Computed values

* monoclinic MnH2S2 (C2/m, No. 12): r2SCAN+rVV10 cell volume V 160.5 Å³, number of formula units Z 2
* rhombohedral In4Al3P4Bi3 (R3m, No. 160): MACE-MPA-0 (machine-learned potential) cell volume V (hexagonal axes, 42 atoms) 1212 Å³, volume per atom 28.85 Å³